Computed values

Compound  Space group  Method  Unit cell volume (hexagonal axes) [Å³]  Number of atoms in the cell
sodium mercury fluoride Na$_3$HgF$_6$  R3  DFT-PBEsol  436.3  30